Crystal; Symmetry; Functional; Result
cubic Sr2TiReO6; #225; DFT-r2SCAN; "conventional cell volume (40 atoms) 489.2 Å³; volume per atom 12.23 Å³"
tetragonal ordered In0.5Ga0.5As0.25Sb0.75; #115; r2SCAN+SOC; "conventional cell volume 242.5 Å³; number of atoms in the cell 8"
tetragonal PtCo3Al4; #123; mBEEF; conventional cell volume (Z = 1) 94.76 Å³
tetragonal ordered In0.5Al0.5P0.75As0.25; #115; PET-OMAD-S (machine-learned potential); conventional cell volume (8 atoms) 187.2 Å³
triclinic Rb2Bi(ClO4)5; #2; DFT-r2SCAN; "conventional cell volume (Z = 2) 869.7 Å³; volume per atom 15.53 Å³"
tetragonal CsKH2Br4; #97; WC; "conventional cell volume 493.5 Å³; number of formula units Z 2"
tetragonal ScMg2Zr2; #139; DFT-r2SCAN; "conventional cell volume 232.8 Å³; number of atoms in the cell 10"
orthorhombic MnFe2Si3; #65; DFT-PBEsol; "conventional cell volume 154.4 Å³; number of atoms in the cell 12"
cubic Ti; #225; PET-OMat-S (machine-learned potential); "conventional cell volume 68.93 Å³; number of atoms in the cell 4"
rock-salt ScN; Fm-3m; PW91; conventional cell volume (8 atoms) 91.24 Å³
orthorhombic AgRhSnS4; #74; DFT-r2SCAN; conventional cell volume (28 atoms) 568.3 Å³
Zr4SiTe2; I4/mcm; DFT-PBE; "conventional cell volume 628.0 Å³; number of formula units Z 4"
hexagonal ordered Sc3Ga0.5Al0.5; #187; DFT-PBEsol; "conventional cell volume 165.0 Å³; number of atoms in the cell 8; volume per atom 20.62 Å³"
KHTe; Pbca; HSE06+D3; "conventional cell volume 679.7 Å³; number of formula units Z 8; volume per atom 28.32 Å³"
cubic Nb3Mo; #225; DFT-r2SCAN; "conventional cell volume 276.3 Å³; number of atoms in the cell 16"
hexagonal Ag3Al5; #187; DFT-r2SCAN; "conventional cell volume 131.0 Å³; number of atoms in the cell 8"
cubic Cs4MgI6; #229; r2SCAN+rVV10; conventional cell volume (Z = 2) 1225 Å³
monoclinic ordered TiTa0.5Nb0.5Cu4; #12; DFT-HSE06; conventional cell volume (24 atoms) 322.4 Å³
ZrIr3Ge2Si2; Pm; MACE-MPA-0 (machine-learned potential); conventional cell volume (8 atoms) 135.5 Å³
rhombohedral AlAsF6; #148; r2SCAN+rVV10; "conventional cell volume (hexagonal axes) 283.2 Å³; number of atoms in the cell 24"
C6H8N12Zn; P-1; r2SCAN+rVV10; "conventional cell volume 549.7 Å³; number of atoms in the cell 54; volume per atom 10.18 Å³"
monoclinic SrCuSi2; #11; DFT-PBEsol; conventional cell volume (8 atoms) 148.9 Å³
A15 Mo3Pt; Pm-3n; DFT-HSE06; "conventional cell volume (Z = 2) 122.1 Å³; volume per atom 15.26 Å³"
Rb2Li4Br5Cl; C2; PET-OMAD-S+D3(BJ) (machine-learned potential); "conventional cell volume 586.7 Å³; number of formula units Z 2"
cubic CaAgAuIn; #216; DFT-HSE06; "conventional cell volume 346.5 Å³; number of atoms in the cell 16"
Sc5Au4Zn; P4/mmm; DFT-r2SCAN; "conventional cell volume (Z = 1) 191.8 Å³; volume per atom 19.18 Å³"
rhombohedral Pt4Cu3; #146; MEAM (force field); "conventional cell volume (hexagonal axes) 291.3 Å³; number of atoms in the cell 21"
CoNi4; I4/mmm; DFT-PBEsol; "conventional cell volume (10 atoms) 103.6 Å³; volume per atom 10.36 Å³"
trigonal Ti6C; #162; DFT-r2SCAN; conventional cell volume (7 atoms) 110.7 Å³
rhombohedral Zr2IrCo3; #166; HISS; "conventional cell volume (hexagonal axes) 253.9 Å³; number of atoms in the cell 18"
LiMgAs; P4/nmm; DFT-PBEsol; "conventional cell volume 103.2 Å³; number of formula units Z 2; volume per atom 17.20 Å³"
Ag4(SO4)Te; P213; DFT-r2SCAN; conventional cell volume (40 atoms) 668.0 Å³